Simulation summary

Calculations on CeK₃Sb₂Te₆ (C2/m) with r2SCAN+rVV10 yield a dNN(Sb–Te) of 3.09 Å, a dNN(Ce–Te) of 3.20 Å and a dNN(K–Te) of 3.45 Å.

With HSE06 with spin–orbit coupling, we obtain for free holes in AgYSrSe₂S (Cmcm) a Seebeck coefficient (1e+18 cm⁻³ doping, 900 K) of 667 μV K⁻¹, a Seebeck coefficient (1e+19 cm⁻³ doping, 900 K) of 470 μV K⁻¹, a Seebeck coefficient (1e+20 cm⁻³ doping, 900 K) of 279 μV K⁻¹ and a Seebeck coefficient (1e+21 cm⁻³ doping, 900 K) of 125 μV K⁻¹.